First-principles data

Q: What does DFT-r2SCAN give for Li₄Ge₅O₁₂ (space group #15)?
A: The theoretical energy band gap is 3.67 eV.